Computed values

Within vdW-DF-cx, FrRbAg2TeSe (space group C2/m) (remark: doubtful: it includes the strain energy of another functional's geometry) is found to have an E_mix (ref. FrRbAg2Te2 and FrRbAg2Se2, both P-3m1) of 5.441 meV/atom.